Q: What does r²SCAN give for Zn3FeSc4 (P4/mmm, no. 123)?
A: The magnetization is 0.071 T and the spin polarization at EF is -21 %.

Task: estimate the PBEsol result for ReRb3H6 (Fm-3m, no. 225).
Answer: ΔEf 0.0 eV atom⁻¹

Q: What does r²SCAN give for GaTiGe (Cmcm, no. 63)?
A: The Vzz at the Ti nucleus is 0.53 ×10²¹ V/m², the (Vxx − Vyy)/Vzz at the Ti site is 0.91, the unsigned quadrupole coupling constant (QCC) of Ti is 3.15 MHz, the highest ν_NQR(Ti) is 0.614 MHz, the Vzz at the Ga nucleus is 0.95 ×10²¹ V/m² and the (Vxx − Vyy)/Vzz at the Ga site is 0.06.

Q: What does HSE06 + SOC give for mobile holes (h⁺) in NH4VO2(SO4)·3H2O (P2_1, no. 4) (remark: The holes are so heavy that they may hop rather than move in bands, which the calculation assumes)?
A: The 900 K Seebeck coefficient when doped to 1e+18 carriers per cubic centimeter is 858 μV K⁻¹, the 900 K Seebeck coefficient when doped to 1e+19 carriers per cubic centimeter is 660 μV K⁻¹, the 900 K Seebeck coefficient when doped to 1e+20 carriers per cubic centimeter is 462 μV K⁻¹ and the 900 K Seebeck coefficient when doped to 1e+21 carriers per cubic centimeter is 264 μV K⁻¹.

Q: What does r²SCAN give for amorphous Si0.43Te0.32S0.25 (remark: a learned potential made the glass)?
A: The static relative permittivity εr is 8.629.

Q: What does a learned potential, Reuss's bound at 300 K, on a structure that the potential relaxed and DFT didn't give for Cu2SiS3 (Cc, no. 9)?
A: The Reuss bulk modulus at room temperature from a machine-learning interatomic potential is 81.0 GPa.

Q: What does r2SCAN+rVV10 give for non-crystalline In18.2Hf9.8Si6.2Ge2.2O63.6 (remark: a learned potential made the glass)?
A: The 300 K min. thermal conductivity (Cahill-Pohl) is 0.91 W/m·K, the Cahill-Pohl minimum thermal conductivity at high temperature is 1.0 W/m·K, the longitudinal acoustic (LA) sound velocity vLA is 4.88 km/s and the shear-wave velocity VS is 2.52 km/s.

Q: What does r2SCAN+rVV10 give for C15 MgCu2 (111)/cubic PbS (111) (remark: this method failed a lab check: work of separation)?
A: The ideal work of separation (W_sep) is 1.51 J/m^2.

Q: What does G0W0@r2SCAN give for Er2Ba3O5Cl2 (I4/mmm, no. 139) (remark: 4f levels left out)?
A: The computed Eg^QP (G₀W₀) is 5.89 eV.

Q: What does r²SCAN give for GaInCu2Se4 (I-4, no. 82)?
A: The unsigned quadrupole coupling constant (QCC) of Ga is 1.52 MHz, the highest ν_NQR(Ga) is 0.762 MHz, the Vzz at the Se nucleus is -16.1 ×10²¹ V/m² and the (Vxx − Vyy)/Vzz at the Se site is 0.70.

Task: estimate the PET-MAD-S 1.6 (machine-learned potential) result for V2Sc (I4/mmm, no. 139).
Answer: ΔEf 0.1 eV atom⁻¹

Task: estimate the r2SCAN+rVV10 result for C26H24N2O6 (P-1, no. 2).
Answer: elastic constant C11 14.3 GPa, elastic constant C12 12.3 GPa, elastic constant C13 11.3 GPa, elastic constant C22 22.8 GPa, elastic constant C23 7.5 GPa and elastic constant C33 29.8 GPa